When a C<sub>N</sub> center in F<sub>2</sub>NP [Cmc2<sub>1</sub>] is calculated with r2SCAN+rVV10 with HSE06 band edges, the ZPL energy for electron capture by the 0 charge state is 4.09 eV, the Franck-Condon shift d<sub>FC</sub> for capture of an electron by a center of charge 0 is 1.18 eV, the mean energy of the phonons coupled to electron capture by a center of charge 0 is 98 meV, the classical barrier height E<sub>b</sub> for radiationless electron capture at defect charge 0 is 1.79 eV, the luminescence band maximum for radiative capture of an electron by the defect with charge 0 is 2.91 eV and the emission FWHM at room temperature for electron capture in charge state 0 is 0.82 eV.

When N on O's site in PdSO4 [C2/c] (site 8f at 0.17 0.06 0.79) is calculated with r2SCAN with HSE06 band edges, the zero-phonon transition energy for hole capture by the q = -1 defect is 2.15 eV, the relaxation energy for hole capture in charge state -1 is 0.46 eV, the average phonon energy ⟨ħω⟩ for hole trapping at a defect of charge -1 is 88 meV, the lower bound on the Huang–Rhys factor S for hole capture in charge state -1 is 5.2, the classical hole capture barrier (q = -1) is 1.55 eV and the photoluminescence peak energy for radiative recombination of a valence-band hole with the defect in charge state -1 is 1.69 eV.

We ran r2SCAN with HSE06 band edges on N on O's site in BaTe2O6 [Cmcm] (site 4c at 0 0.95 0.25) and found that its ZPL energy for electron capture by the 0 charge state is 2.27 eV, its Franck-Condon shift d<sub>FC</sub> for capture of an electron by a center of charge 0 is 1.02 eV, its mean energy of the phonons coupled to electron capture by a center of charge 0 is 59 meV, its lower-bound Huang-Rhys factor for capture of an electron by the defect with charge 0 is 17.3, its classical barrier height E<sub>b</sub> for radiationless electron capture at defect charge 0 is 0.39 eV and its luminescence band maximum for radiative capture of an electron by the defect with charge 0 is 1.25 eV.

When Nb on Ti's site in Ba4PtTi2O10 [Cmce] is calculated with r2SCAN with HSE06 band edges, the zero-phonon transition energy for hole capture by the q = -1 defect is 2.24 eV.

We ran r2SCAN+rVV10 with HSE06 band edges on Y on Cu's site in YCuTe2 [P3m1] (remark: further charges may be stable) and found that its zero-phonon transition energy for hole capture by the q = +1 defect is 0.58 eV, its relaxation energy for hole capture in charge state +1 is 0.18 eV, its average phonon energy ⟨ħω⟩ for hole trapping at a defect of charge +1 is 17 meV, its lower bound on the Huang–Rhys factor S for hole capture in charge state +1 is 10.6, its classical hole capture barrier (q = +1) is 0.23 eV and its photoluminescence peak energy for radiative recombination of a valence-band hole with the defect in charge state +1 is 0.40 eV.

When a N<sub>O</sub> center in α-Al<sub>2</sub>O<sub>3</sub> is calculated with r2SCAN with HSE06 band edges (remark: further charges may be stable), the ZPL energy for electron capture by the 0 charge state is 4.94 eV, the Franck-Condon shift d<sub>FC</sub> for capture of an electron by a center of charge 0 is 1.38 eV, the mean energy of the phonons coupled to electron capture by a center of charge 0 is 82 meV, the lower-bound Huang-Rhys factor for capture of an electron by the defect with charge 0 is 16.8, the classical barrier height E<sub>b</sub> for radiationless electron capture at defect charge 0 is 2.30 eV and the luminescence band maximum for radiative capture of an electron by the defect with charge 0 is 3.56 eV.

When a substitutional vanadium impurity at the Ge site in cristobalite-like GeSe<sub>2</sub> [I-42d] is calculated with r2SCAN+rVV10 with HSE06 band edges, the zero-phonon transition energy for hole capture by the q = -1 defect is 1.31 eV, the relaxation energy for hole capture in charge state -1 is 0.26 eV, the average phonon energy ⟨ħω⟩ for hole trapping at a defect of charge -1 is 24 meV, the lower bound on the Huang–Rhys factor S for hole capture in charge state -1 is 10.7, the classical hole capture barrier (q = -1) is 1.09 eV and the photoluminescence peak energy for radiative recombination of a valence-band hole with the defect in charge state -1 is 1.06 eV.

We ran r2SCAN with HSE06 band edges on a Si<sub>i</sub> center in c-Si (remark: further charges may be stable) and found that its zero-phonon transition energy for hole capture by the q = 0 defect is 0.62 eV, its relaxation energy for hole capture in charge state 0 is 0.54 eV, its average phonon energy ⟨ħω⟩ for hole trapping at a defect of charge 0 is 14 meV, its lower bound on the Huang–Rhys factor S for hole capture in charge state 0 is 37.3 and its classical hole capture barrier (q = 0) is 0.00 eV.

We ran r2SCAN with HSE06 band edges on a N<sub>O</sub> center in aragonite-type BaCO<sub>3</sub> (Wyck. 4c, x/a = 0.09, y/b = 0.25, z/c = 0.6) (remark: further charges may be stable) and found that its zero-phonon transition energy for hole capture by the q = -1 defect is 3.14 eV, its relaxation energy for hole capture in charge state -1 is 1.20 eV, its average phonon energy ⟨ħω⟩ for hole trapping at a defect of charge -1 is 86 meV, its classical hole capture barrier (q = -1) is 0.79 eV, its photoluminescence peak energy for radiative recombination of a valence-band hole with the defect in charge state -1 is 1.95 eV and its free-to-bound emission linewidth at room temperature (hole capture in charge state -1) is 0.78 eV.

We ran r2SCAN with HSE06 band edges on a C<sub>O</sub> center in HKNa<sub>2</sub>O<sub>2</sub> [I4mm] (Wyckoff position 2a (0, 0, 0.36)) and found that its zero-phonon transition energy for hole capture by the q = -1 defect is 2.67 eV, its relaxation energy for hole capture in charge state -1 is 0.98 eV, its average phonon energy ⟨ħω⟩ for hole trapping at a defect of charge -1 is 57 meV, its lower bound on the Huang–Rhys factor S for hole capture in charge state -1 is 17.0, its classical hole capture barrier (q = -1) is 0.74 eV and its photoluminescence peak energy for radiative recombination of a valence-band hole with the defect in charge state -1 is 1.70 eV.

We ran r2SCAN with HSE06 band edges on a V<sub>O</sub> center in sodalite-type Al<sub>6</sub>Ca<sub>4</sub>O<sub>13</sub> (Wyckoff position 2a (0, 0, 0)) (remark: further charges may be stable) and found that its zero-phonon transition energy for hole capture by the q = 0 defect is 3.80 eV, its average phonon energy ⟨ħω⟩ for hole trapping at a defect of charge 0 is 52 meV and its photoluminescence peak energy for radiative recombination of a valence-band hole with the defect in charge state 0 is 3.07 eV.

We ran r2SCAN+rVV10 with HSE06 band edges on Li on Mg's site in Mg4Te3S [Pmn21] (site 4b at 0.23 0.68 0.0) (remark: further charges may be stable) and found that its ZPL energy for electron capture by the 0 charge state is 2.41 eV, its Franck-Condon shift d<sub>FC</sub> for capture of an electron by a center of charge 0 is 0.71 eV, its mean energy of the phonons coupled to electron capture by a center of charge 0 is 23 meV, its lower-bound Huang-Rhys factor for capture of an electron by the defect with charge 0 is 30.8, its classical barrier height E<sub>b</sub> for radiationless electron capture at defect charge 0 is 1.02 eV and its luminescence band maximum for radiative capture of an electron by the defect with charge 0 is 1.70 eV.

When an O<sub>i</sub> center in AgInO<sub>8</sub>S<sub>2</sub> [C2/m] is calculated with r2SCAN with HSE06 band edges (remark: further charges may be stable), the ZPL energy for electron capture by the 0 charge state is 2.67 eV, the Franck-Condon shift d<sub>FC</sub> for capture of an electron by a center of charge 0 is 1.07 eV, the mean energy of the phonons coupled to electron capture by a center of charge 0 is 69 meV, the classical barrier height E<sub>b</sub> for radiationless electron capture at defect charge 0 is 0.61 eV, the luminescence band maximum for radiative capture of an electron by the defect with charge 0 is 1.61 eV and the emission FWHM at room temperature for electron capture in charge state 0 is 0.69 eV.

When a Fe<sub>Ca</sub> center in AsCa<sub>6</sub>PSb<sub>2</sub> [P2<sub>1</sub>/c] (Wyckoff 4e, x = 0.37, y = 0.05, z = 0.25) is calculated with r2SCAN+rVV10 with HSE06 band edges, the ZPL energy for electron capture by the +1 charge state is 0.97 eV, the Franck-Condon shift d<sub>FC</sub> for capture of an electron by a center of charge +1 is 0.29 eV, the mean energy of the phonons coupled to electron capture by a center of charge +1 is 22 meV, the lower-bound Huang-Rhys factor for capture of an electron by the defect with charge +1 is 13.1, the classical barrier height E<sub>b</sub> for radiationless electron capture at defect charge +1 is 0.40 eV and the luminescence band maximum for radiative capture of an electron by the defect with charge +1 is 0.68 eV.

We ran r2SCAN with HSE06 band edges on a N<sub>O</sub> center in La<sub>2</sub>O<sub>7</sub>Zr<sub>2</sub> [C2/m] (4i Wyckoff site with reduced coordinates (0.44, 0, 0.72)) and found that its ZPL energy for electron capture by the 0 charge state is 3.58 eV, its Franck-Condon shift d<sub>FC</sub> for capture of an electron by a center of charge 0 is 1.25 eV, its mean energy of the phonons coupled to electron capture by a center of charge 0 is 51 meV, its lower-bound Huang-Rhys factor for capture of an electron by the defect with charge 0 is 24.4 and its luminescence band maximum for radiative capture of an electron by the defect with charge 0 is 2.32 eV.

When Ni on Cu's site in Cu2InAlTe4 [I-42m] is calculated with r2SCAN+rVV10 with HSE06 band edges (remark: further charges may be stable), the ZPL energy for electron capture by the +1 charge state is 0.78 eV, the Franck-Condon shift d<sub>FC</sub> for capture of an electron by a center of charge +1 is 0.08 eV, the luminescence band maximum for radiative capture of an electron by the defect with charge +1 is 0.70 eV and the emission FWHM at room temperature for electron capture in charge state +1 is 0.16 eV.

When a Pm<sub>Cu</sub> center in AlCuSe<sub>4</sub>Zn<sub>2</sub> [I-42m] is calculated with r2SCAN with HSE06 band edges, the zero-phonon transition energy for hole capture by the q = +1 defect is 1.71 eV, the relaxation energy for hole capture in charge state +1 is 0.40 eV, the average phonon energy ⟨ħω⟩ for hole trapping at a defect of charge +1 is 19 meV, the classical hole capture barrier (q = +1) is 1.09 eV, the photoluminescence peak energy for radiative recombination of a valence-band hole with the defect in charge state +1 is 1.31 eV and the free-to-bound emission linewidth at room temperature (hole capture in charge state +1) is 0.34 eV.

When a Be<sub>B</sub> center in cristobalite-type BO<sub>4</sub>P is calculated with r2SCAN with HSE06 band edges (remark: further charges may be stable), the ZPL energy for electron capture by the 0 charge state is 7.01 eV, the Franck-Condon shift d<sub>FC</sub> for capture of an electron by a center of charge 0 is 1.60 eV, the mean energy of the phonons coupled to electron capture by a center of charge 0 is 103 meV, the lower-bound Huang-Rhys factor for capture of an electron by the defect with charge 0 is 15.5, the classical barrier height E<sub>b</sub> for radiationless electron capture at defect charge 0 is 4.59 eV and the luminescence band maximum for radiative capture of an electron by the defect with charge 0 is 5.42 eV.

We ran r2SCAN+rVV10 with HSE06 band edges on a H<sub>i</sub> center in Ba<sub>2</sub>S<sub>4</sub>Ti [P2<sub>1</sub>/m] and found that its zero-phonon transition energy for hole capture by the q = -1 defect is 1.69 eV, its relaxation energy for hole capture in charge state -1 is 0.74 eV, its photoluminescence peak energy for radiative recombination of a valence-band hole with the defect in charge state -1 is 0.94 eV and its free-to-bound emission linewidth at room temperature (hole capture in charge state -1) is 0.48 eV.

We ran r2SCAN with HSE06 band edges on a Li<sub>Mg</sub> center in Mg<sub>6</sub>O<sub>8</sub>Zr [Fm-3m] (remark: further charges may be stable; The perfect crystal gains by a distortion that a defect or a carrier set off in another calculation, so it is probably unstable at 0 K, and these numbers are for the undistorted form) and found that its ZPL energy for electron capture by the 0 charge state is 5.08 eV, its Franck-Condon shift d<sub>FC</sub> for capture of an electron by a center of charge 0 is 1.17 eV, its mean energy of the phonons coupled to electron capture by a center of charge 0 is 64 meV, its lower-bound Huang-Rhys factor for capture of an electron by the defect with charge 0 is 18.3, its classical barrier height E<sub>b</sub> for radiationless electron capture at defect charge 0 is 3.26 eV and its luminescence band maximum for radiative capture of an electron by the defect with charge 0 is 3.91 eV.

We ran r2SCAN+rVV10 with HSE06 band edges on a V<sub>Te</sub> center in AgCuGa<sub>2</sub>Se<sub>2</sub>Te<sub>2</sub> [C2] and found that its zero-phonon transition energy for hole capture by the q = +1 defect is 0.64 eV, its relaxation energy for hole capture in charge state +1 is 0.12 eV, its average phonon energy ⟨ħω⟩ for hole trapping at a defect of charge +1 is 12 meV, its classical hole capture barrier (q = +1) is 0.58 eV, its photoluminescence peak energy for radiative recombination of a valence-band hole with the defect in charge state +1 is 0.52 eV and its free-to-bound emission linewidth at room temperature (hole capture in charge state +1) is 0.19 eV.

We ran r2SCAN with HSE06 band edges on Al on Hf's site in HfGeO4 [I41/a] and found that its ZPL energy for electron capture by the 0 charge state is 4.98 eV, its Franck-Condon shift d<sub>FC</sub> for capture of an electron by a center of charge 0 is 1.13 eV, its mean energy of the phonons coupled to electron capture by a center of charge 0 is 62 meV, its classical barrier height E<sub>b</sub> for radiationless electron capture at defect charge 0 is 3.26 eV, its luminescence band maximum for radiative capture of an electron by the defect with charge 0 is 3.85 eV and its emission FWHM at room temperature for electron capture in charge state 0 is 0.68 eV.

When Se on Hg's site in MgHg2Se3 [Imm2] is calculated with r2SCAN+rVV10 with HSE06 band edges (remark: further charges may be stable), the ZPL energy for electron capture by the +1 charge state is 0.61 eV, the Franck-Condon shift d<sub>FC</sub> for capture of an electron by a center of charge +1 is 0.55 eV, the mean energy of the phonons coupled to electron capture by a center of charge +1 is 19 meV, the lower-bound Huang-Rhys factor for capture of an electron by the defect with charge +1 is 29.6 and the classical barrier height E<sub>b</sub> for radiationless electron capture at defect charge +1 is 0.00 eV.

When a La<sub>Ca</sub> center in Ba<sub>2</sub>CaO<sub>6</sub>U [C2/m] is calculated with r2SCAN with HSE06 band edges (remark: further charges may be stable), the zero-phonon transition energy for hole capture by the q = 0 defect is 3.06 eV, the relaxation energy for hole capture in charge state 0 is 0.31 eV, the photoluminescence peak energy for radiative recombination of a valence-band hole with the defect in charge state 0 is 2.76 eV and the free-to-bound emission linewidth at room temperature (hole capture in charge state 0) is 0.30 eV.

We ran r2SCAN+rVV10 with HSE06 band edges on a Li<sub>i</sub> center in PtS<sub>2</sub> [R-3m] and found that its zero-phonon transition energy for hole capture by the q = 0 defect is 1.36 eV, its relaxation energy for hole capture in charge state 0 is 0.15 eV, its average phonon energy ⟨ħω⟩ for hole trapping at a defect of charge 0 is 40 meV, its lower bound on the Huang–Rhys factor S for hole capture in charge state 0 is 3.8, its classical hole capture barrier (q = 0) is 2.41 eV and its photoluminescence peak energy for radiative recombination of a valence-band hole with the defect in charge state 0 is 1.21 eV.

We ran r2SCAN with HSE06 band edges on a N<sub>O</sub> center in cubic O<sub>3</sub>SrTi [Pm-3m] (remark: The perfect crystal gains by a distortion that a defect or a carrier set off in another calculation, so it is probably unstable at 0 K, and these numbers are for the undistorted form) and found that its ZPL energy for electron capture by the 0 charge state is 1.92 eV, its Franck-Condon shift d<sub>FC</sub> for capture of an electron by a center of charge 0 is 1.06 eV, its mean energy of the phonons coupled to electron capture by a center of charge 0 is 62 meV, its lower-bound Huang-Rhys factor for capture of an electron by the defect with charge 0 is 17.0, its classical barrier height E<sub>b</sub> for radiationless electron capture at defect charge 0 is 0.18 eV and its luminescence band maximum for radiative capture of an electron by the defect with charge 0 is 0.86 eV.

When a Pm<sub>Ba</sub> center in BaO<sub>4</sub>W [P2<sub>1</sub>/c] (Wyckoff 4e, x = 0.5, y = 0.56, z = 0.85) is calculated with r2SCAN with HSE06 band edges (remark: further charges may be stable), the zero-phonon transition energy for hole capture by the q = 0 defect is 4.09 eV, the relaxation energy for hole capture in charge state 0 is 1.03 eV, the average phonon energy ⟨ħω⟩ for hole trapping at a defect of charge 0 is 77 meV, the lower bound on the Huang–Rhys factor S for hole capture in charge state 0 is 13.5, the classical hole capture barrier (q = 0) is 2.27 eV and the photoluminescence peak energy for radiative recombination of a valence-band hole with the defect in charge state 0 is 3.06 eV.

When a Cl<sub>O</sub> center in O<sub>12</sub>TeY<sub>6</sub> [R-3] (18f site, fractional coordinates 0.04, 0.18, 0.89) is calculated with r2SCAN with HSE06 band edges, the zero-phonon transition energy for hole capture by the q = -1 defect is 2.81 eV, the relaxation energy for hole capture in charge state -1 is 1.14 eV, the average phonon energy ⟨ħω⟩ for hole trapping at a defect of charge -1 is 52 meV, the lower bound on the Huang–Rhys factor S for hole capture in charge state -1 is 21.7, the classical hole capture barrier (q = -1) is 0.61 eV and the photoluminescence peak energy for radiative recombination of a valence-band hole with the defect in charge state -1 is 1.67 eV.

When a Ce<sub>Sc</sub> center in AlO<sub>6</sub>ScTe [P-31c] is calculated with r2SCAN with HSE06 band edges, the zero-phonon transition energy for hole capture by the q = 0 defect is 3.34 eV, the relaxation energy for hole capture in charge state 0 is 0.85 eV, the average phonon energy ⟨ħω⟩ for hole trapping at a defect of charge 0 is 83 meV, the lower bound on the Huang–Rhys factor S for hole capture in charge state 0 is 10.2, the classical hole capture barrier (q = 0) is 1.84 eV and the photoluminescence peak energy for radiative recombination of a valence-band hole with the defect in charge state 0 is 2.49 eV.

When a F<sub>Se</sub> center in Ba<sub>3</sub>P<sub>2</sub>Se<sub>8</sub> [P2<sub>1</sub>/c] (Wyckoff 4e, x = 0.12, y = 0.55, z = 0.15) is calculated with r2SCAN+rVV10 with HSE06 band edges, the zero-phonon transition energy for hole capture by the q = -1 defect is 1.05 eV, the relaxation energy for hole capture in charge state -1 is 0.68 eV, the average phonon energy ⟨ħω⟩ for hole trapping at a defect of charge -1 is 19 meV, the lower bound on the Huang–Rhys factor S for hole capture in charge state -1 is 35.2 and the classical hole capture barrier (q = -1) is 0.05 eV.

When N on Ge's site in orthorhombic MgGeN2 [Pna21] is calculated with r2SCAN with HSE06 band edges, the ZPL energy for electron capture by the +1 charge state is 2.32 eV, the Franck-Condon shift d<sub>FC</sub> for capture of an electron by a center of charge +1 is 2.40 eV, the mean energy of the phonons coupled to electron capture by a center of charge +1 is 33 meV, the lower-bound Huang-Rhys factor for capture of an electron by the defect with charge +1 is 73.7 and the classical barrier height E<sub>b</sub> for radiationless electron capture at defect charge +1 is 0.00 eV.

When a Tm<sub>Sr</sub> center in Hf<sub>3</sub>O<sub>8</sub>Sr<sub>2</sub> [C2/m] is calculated with r2SCAN with HSE06 band edges (remark: further charges may be stable), the zero-phonon transition energy for hole capture by the q = 0 defect is 5.20 eV, the relaxation energy for hole capture in charge state 0 is 1.16 eV, the average phonon energy ⟨ħω⟩ for hole trapping at a defect of charge 0 is 59 meV, the lower bound on the Huang–Rhys factor S for hole capture in charge state 0 is 19.5, the classical hole capture barrier (q = 0) is 3.52 eV and the photoluminescence peak energy for radiative recombination of a valence-band hole with the defect in charge state 0 is 4.04 eV.